{"formula": "Cd₂Au₂InSn", "sg": "#115", "xc": "PET-OMat-S (machine-learned potential)", "cell volume [Å³]": 145.1, "number of formula units Z": 1}
{"formula": "rock-salt ScBi", "sg": "Fm-3m", "xc": "r²SCAN+rVV10", "volume of the unit cell [Å³]": 215.8, "number of formula units Z": 4}
{"formula": "Ra2CuO3", "sg": "Immm", "xc": "r2SCAN", "unit cell volume [Å³]": 221.2, "number of formula units Z": 2}
{"formula": "HfTiMoZn", "sg": "#99", "xc": "vdW-DF3-opt2", "unit-cell volume (Z = 1) [Å³]": 66.54, "volume per atom [Å³]": 16.64}
{"formula": "CaCuTeF", "sg": "#129", "xc": "PBEsol", "volume of the unit cell [Å³]": 146.4, "number of atoms in the cell": 8}
{"formula": "Zr₄TaC₅", "sg": "#139", "xc": "SevenNet-0 (machine-learned potential)", "unit-cell volume [Å³]": 254.0, "number of formula units Z": 2}
{"formula": "Pd₂In₃", "sg": "#164", "xc": "optB86b-vdW", "volume of the conventional unit cell (Z = 1) [Å³]": 100.4}
{"formula": "PdIn₃₂As₇P₂₄", "sg": "#8", "xc": "r²SCAN+rVV10", "volume of the conventional unit cell [Å³]": 3338, "number of formula units Z": 2}
{"formula": "NaPbBi₂", "sg": "#123", "xc": "r²SCAN+rVV10", "unit cell volume (4 atoms) [Å³]": 117.8}
{"formula": "MnNi₃N", "sg": "#221", "xc": "r2SCAN", "unit cell volume (5 atoms) [Å³]": 53.10, "volume per atom [Å³]": 10.62}
{"formula": "Zr₃NiPd₃As₄", "sg": "#6", "xc": "r2SCAN", "cell volume [Å³]": 194.3, "number of formula units Z": 1}
{"formula": "Hf₈Zr₈C₁₂F₉", "sg": "#164", "xc": "r2SCAN", "conventional cell volume [Å³]": 477.3, "number of formula units Z": 1}
{"formula": "CrW₃C₂N₂", "sg": "#42", "xc": "r2SCAN", "unit cell volume (32 atoms) [Å³]": 313.5, "volume per atom [Å³]": 9.798}
{"formula": "Co₂NiPtCu₆", "sg": "#6", "xc": "PET-OMat-S (machine-learned potential)", "conventional cell volume (Z = 1) [Å³]": 119.6, "volume per atom [Å³]": 11.96}
{"formula": "V₄WSn", "sg": "#65", "xc": "r2SCAN", "cell volume (12 atoms) [Å³]": 180.0}
{"formula": "BaSr₂SnO", "sg": "#123", "xc": "SG4", "conventional cell volume (5 atoms) [Å³]": 141.7, "volume per atom [Å³]": 28.35}
{"formula": "iron monoboride", "sg": "#187", "xc": "r2SCAN", "unit cell volume [Å³]": 16.04, "number of atoms in the cell": 2}
{"formula": "MgCu3O4", "sg": "P3m1", "xc": "PBEsol", "cell volume (Z = 1) [Å³]": 90.56, "volume per atom [Å³]": 11.32}
{"formula": "CsMnFeSe₃", "sg": "#20", "xc": "r2SCAN", "cell volume V [Å³]": 719.8, "number of atoms in the cell": 24}
{"formula": "Zr₂Ge₃", "sg": "#59", "xc": "r2SCAN", "conventional cell volume [Å³]": 927.0, "number of atoms in the cell": 50}
{"formula": "spinel germanium nitride", "xc": "PET-OMat-S (machine-learned potential)", "conventional cell volume [Å³]": 573.2, "number of formula units Z": 8}
{"formula": "Cu₃BiSe₄", "sg": "#121", "xc": "SevenNet-0 (machine-learned potential)", "unit cell volume (16 atoms) [Å³]": 386.3, "volume per atom [Å³]": 24.14}
{"formula": "V₄W₃Al", "sg": "#47", "xc": "PBEsol", "cell volume V [Å³]": 113.0, "number of atoms in the cell": 8}
{"formula": "SrTi₂HfO₆", "sg": "#155", "xc": "SevenNet-0 (machine-learned potential)", "unit cell volume (hexagonal axes) [Å³]": 353.0, "number of formula units Z": 3}
{"formula": "YNbAl4", "sg": "F-43m", "xc": "r2SCAN", "cell volume [Å³]": 428.2, "number of formula units Z": 4, "volume per atom [Å³]": 17.84}
{"formula": "Th₂ICl₇", "sg": "#5", "xc": "r²SCAN+rVV10", "unit cell volume [Å³]": 617.6, "number of formula units Z": 2}
{"formula": "Ni₅GeSi", "sg": "#123", "xc": "r2SCAN", "unit-cell volume (Z = 1) [Å³]": 80.29, "volume per atom [Å³]": 11.47}
{"formula": "Li2MnF6", "sg": "P42/mnm", "xc": "r²SCAN+U", "unit cell volume [Å³]": 181.8, "number of atoms in the cell": 18, "volume per atom [Å³]": 10.10}
{"formula": "Ra₄SrO₅", "sg": "#87", "xc": "r2SCAN", "unit cell volume (Z = 2) [Å³]": 443.9}
{"formula": "silver phosphide", "sg": "#25", "xc": "r2SCAN", "conventional cell volume (Z = 1) [Å³]": 68.36}
{"formula": "Li₂NaHg", "sg": "#225", "xc": "PBEsol", "volume of the conventional unit cell (16 atoms) [Å³]": 317.2, "volume per atom [Å³]": 19.82}
{"formula": "MoV₂", "sg": "#227", "xc": "LDA", "unit-cell volume [Å³]": 324.6, "number of formula units Z": 8}